First-principles data

With HSE06, we obtain for CuSnF6 (P-1) a calculated band gap of 4.59 eV.
Calculations on W2Rh5Pt (Amm2) with r²SCAN yield a colour CIELAB (L*) of 84, a colour CIELAB (a*) of 1, a colour CIELAB (b*) of -3 and a colour CIELAB (C*) of 3.
With r²SCAN, we obtain for Y2W2Ge2C (C2/m) a reflectance (450 nm) of 44 %, a reflectance (550 nm) of 46 %, a reflectance (633 nm) of 46 % and a reflectance (650 nm) of 46 %.
With r²SCAN, we obtain for strontium dialuminate (C2/c) a field gradient Vzz (Sr) of 6.68 ×10²¹ V/m², a field gradient's asymmetry (Sr) of 0.71, a quadrupole coupling size (Sr) of 49.3 MHz and a highest NQR line (Sr) of 7.86 MHz.
Calculations on ZnIn2Te2Se2 (P1) with r²SCAN+rVV10 yield a formation energy of -0.59 eV/atom.
With r²SCAN+rVV10, we obtain for Hf(CO3)2 (Pbcn) (no spin) a calculated least direct gap of 3.74 eV.
Calculations on Sr5Sn2P6 (Pbam) with r²SCAN and r²SCAN+rVV10 yield an electronic permittivity of 8.57, an ionic permittivity of 7.00, a refractive index of 2.93, a birefringence of 0.051, a reflectance below the gap of 0.241 and an electronic polarisability of 59.5 Å³ per formula unit.
With PBEsol, we obtain for Cd3HgSn4S4 (Cm) a lowest optical phonon at the zone centre (negative if imaginary) of 26.22 cm⁻¹.
Calculations on Sc8Zr2In (C2/m) with r²SCAN yield a quadrupole coupling size (In) of 52.4 MHz and a highest NQR line (In) of 8.07 MHz.
Calculations on RbSO2F (P21/m) with r²SCAN yield an isochoric specific heat at 298 K of 0.584 J/(g K).
Calculations on C on O's site in amorphous MgAl2O4 (mean over sites) with HSE06 (remark: this method missed its lab check; a learned potential made the glass; only 3 of 6 sites gave a value) yield a vertical level above valence band (charge 0 to -1) of 4.86 eV and a vertical level below conduction band (charge 0 to -1) of 0.33 eV.
With r²SCAN+rVV10, we obtain for Rb2PtBrCl3 (Amm2) a volume of 32.1 Å³/atom.